Computed values

Q: What does PBEsol give for CuAgAl2Te4 (I-4)?
A: The unit cell volume (Z = 2) is 452.7 Å³.